First-principles data

formula, space group, theory, Fermi-level DOS including spin-orbit effects [per eV per atom]
SnTa3Te6, P63/mcm, r2SCAN+rVV10, 0.38